DFT results

the AgIrF6 (01-12) surface (space group #148) (F termination above 2 F, from the bulk band edges) was studied in r2SCAN, where its surface IP equals 7.45 eV.
Within r2SCAN, the LiCa2C3H (100) surface (space group #127) (Ca termination above C, from the bulk band edges) is found to have a surface IP of 1.86 eV.
the ordered BaTe0.5Se2.5 (110) surface (space group #8) (BaSe2 termination above Te, from the bulk band edges) was studied in r2SCAN+rVV10, where its surface IP equals 4.49 eV.
The (010) surface of Cu3Sn(PO4)4 (space group Pm) (ending in 2 O over CuSnP2O4, from the bulk band edges) was studied in HSE06, where its surface IP equals 9.16 eV.
Within r2SCAN, the (010) surface of LaCuMgFeO6 (space group Pc) (ending in 2 O over MgO, from the bulk band edges) is found to have a surface IP of 6.44 eV.
the Ba3Cu2O5 (112) surface (space group #71) (a half-occupied layer of BaO termination above Cu, from the bulk band edges) was studied in r2SCAN, where its surface IP equals 3.72 eV.
Within r2SCAN, the Rb2HgO2 (001) surface (space group #139) (Rb termination above O, from the bulk band edges) is found to have a surface IP of 2.97 eV.
Within r2SCAN, the (10-1) surface of Na3AlH6 (space group P21/c) (ending in H over H, H and Na3Al, from the bulk band edges) is found to have a surface IP of 5.38 eV.
Within HSE06, the Te (11-20) surface (space group #148) (Te termination above Te and Te, from the bulk band edges) is found to have a surface IP of 5.11 eV. Experimentally, Te (P3121) has a surface ionisation energy of 4.9 eV (sum of gap and electron affinity).
Within r2SCAN, the (210) surface of rock-salt RbF (space group Fm-3m) (ending in half a plane of RbF over RbF, from the bulk band edges) is found to have a surface IP of 6.20 eV.
Within HSE06, the (102) surface of ErZnAsO (space group P4/nmm) (ending in ZnO over As, from the bulk band edges) (remark: 4f levels left out) is found to have a surface IP of 4.42 eV.
Within r2SCAN, the La3O3Se (11-23) surface (space group #148) is found to have a surface IP of 2.35 eV.
the K2NaTlO3 (010) surface (space group #14) (K termination above K and NaTlO, from the bulk band edges) was studied in HSE06, where its surface IP equals 4.73 eV.
The (11-20) surface of ZnWN2 (space group P63/mmc) (5.8 Å film) was studied in HSE06, where its surface IP equals 4.01 eV.